When C2H3AgN4 in #15 is calculated with r2SCAN+rVV10, the energy above hull (E_hull) is 287 meV per atom, the cohesive energy is 4.37 eV per atom and the ρ_calc is 3.17 g/cm³. When AsTe in Fm-3m is calculated with r2SCAN+rVV10, the mean atoms-in-molecules (AIM) basin volume for As is 22.5 Å^3 and the mean atoms-in-molecules (AIM) basin volume for Te is 28.2 Å^3.